Simulation summary

Compound, Space group, Theory, Result
strontium vanadium fluoride (SrVF6), P-1, r²SCAN+U shifted to the HSE06 gap, n(0) 1.61; ion-clamped dielectric constant 2.60; RI at 589 nm 1.63; birefringence Δn at long wavelengths 0.060; Δn at 589 nm 0.064; reciprocal dispersive power 42
kieserite-type CoSeO4·H2O, -, r²SCAN+U shifted to the HSE06 gap, n(0) 1.75; ion-clamped dielectric constant 3.08; RI at 589 nm 1.78; birefringence Δn at long wavelengths 0.072; Δn at 589 nm 0.076; reciprocal dispersive power 42
CaIn2Te4, I422, r²SCAN+rVV10 shifted to the HSE06 gap, "n(0) 2.99; ion-clamped dielectric constant 8.94; RI at 589 nm 3.61; birefringence Δn at long wavelengths 0.353; Δn at 589 nm 0.532; E_onset (direct absorption, α = 1/μm) 2.16 eV"
MgMnFeO4, P4122, r²SCAN+U shifted to the HSE06 gap, "n(0) 2.04; ion-clamped dielectric constant 4.17; RI at 589 nm 2.13; birefringence Δn at long wavelengths 0.181; Δn at 589 nm 0.216; E_onset (direct absorption, α = 1/μm) 2.68 eV"